| Crystal | Symmetry | Theory | Result |
|---|---|---|---|
| Ba3PtAl10O20 | C2/m | r²SCAN | average phonon frequency of the Ba atoms 99 cm⁻¹; average phonon frequency of the Pt atoms 212 cm⁻¹; average phonon frequency of the Al atoms 465 cm⁻¹; average phonon frequency of the O atoms 487 cm⁻¹ |
| triclinic C4H20MnN2O10S2 | No. 2 | r²SCAN+U+rVV10 | average phonon frequency of the N atoms 792 cm⁻¹; average phonon frequency of the H atoms 1719 cm⁻¹; average phonon frequency of the Mn atoms 181 cm⁻¹; average phonon frequency of the C atoms 838 cm⁻¹; average phonon frequency of the O atoms 410 cm⁻¹; average phonon frequency of the S atoms 491 cm⁻¹ |
| Co2B2O5 | P-1 | r²SCAN+U | average phonon frequency of the Co atoms 202 cm⁻¹; average phonon frequency of the B atoms 896 cm⁻¹; average phonon frequency of the O atoms 514 cm⁻¹ |
| AgSbO3 | C2/m | r²SCAN | average phonon frequency of the Ag atoms 87 cm⁻¹; average phonon frequency of the Sb atoms 232 cm⁻¹; average phonon frequency of the O atoms 455 cm⁻¹ |
| monoclinic Pb2Ti3O8 | No. 12 | r²SCAN+rVV10 | average phonon frequency of the Pb atoms 83 cm⁻¹; average phonon frequency of the Ti atoms 282 cm⁻¹; average phonon frequency of the O atoms 413 cm⁻¹ |
| Ni5SnO4(BO3)2 | Pnma | r²SCAN+U | average phonon frequency of the Ni atoms 226 cm⁻¹; average phonon frequency of the Sn atoms 215 cm⁻¹; average phonon frequency of the B atoms 889 cm⁻¹; average phonon frequency of the O atoms 498 cm⁻¹ |
| rhombohedral LaMo3(BO3)4 | No. 155 | r²SCAN+U | average phonon frequency of the La atoms 121 cm⁻¹; average phonon frequency of the Mo atoms 226 cm⁻¹; average phonon frequency of the B atoms 898 cm⁻¹; average phonon frequency of the O atoms 503 cm⁻¹ |
| olivine-type Ca2SiS4 | - | r²SCAN | average phonon frequency of the Ca atoms 175 cm⁻¹; average phonon frequency of the Si atoms 393 cm⁻¹; average phonon frequency of the S atoms 239 cm⁻¹ |
| ZnCrTiS4 | Imma | r²SCAN | first moment of the normalized phonon density of states 235 cm⁻¹; Debye characteristic temperature from the first moment of the phonon spectrum 452 K; widest gap in the phonon density of states 17 cm⁻¹; vibrational zero-point energy 43.8 meV atom⁻¹; constant-volume specific heat capacity at 298 K 0.528 kJ/(kg K) |
| Ba5TeS4 | C2/m | r²SCAN+rVV10 | average phonon frequency of the Ba atoms 87 cm⁻¹; average phonon frequency of the Te atoms 94 cm⁻¹; average phonon frequency of the S atoms 170 cm⁻¹ |
| orthorhombic LiCdPO4 | No. 33 | r²SCAN | average phonon frequency of the Li atoms 317 cm⁻¹; average phonon frequency of the Cd atoms 129 cm⁻¹; average phonon frequency of the P atoms 633 cm⁻¹; average phonon frequency of the O atoms 494 cm⁻¹ |
| monoclinic BaCaN4 | No. 5 | r²SCAN | average phonon frequency of the Ba atoms 103 cm⁻¹; average phonon frequency of the Ca atoms 167 cm⁻¹; average phonon frequency of the N atoms 467 cm⁻¹ |
| monoclinic P2Se | No. 11 | r²SCAN+rVV10 | average phonon frequency of the P atoms 286 cm⁻¹; average phonon frequency of the Se atoms 136 cm⁻¹ |
| rhombohedral Cs3In2Cl9 | No. 167 | r²SCAN+rVV10 | average phonon frequency of the Cs atoms 54 cm⁻¹; average phonon frequency of the In atoms 131 cm⁻¹; average phonon frequency of the Cl atoms 158 cm⁻¹ |
| orthorhombic CaPtIn2 | No. 63 | r²SCAN | average phonon frequency of the Ca atoms 155 cm⁻¹; average phonon frequency of the Pt atoms 91 cm⁻¹; average phonon frequency of the In atoms 112 cm⁻¹ |
| monoclinic V(SeO3)2 | No. 14 | r²SCAN+U | average phonon frequency of the V atoms 311 cm⁻¹; average phonon frequency of the Se atoms 242 cm⁻¹; average phonon frequency of the O atoms 444 cm⁻¹ |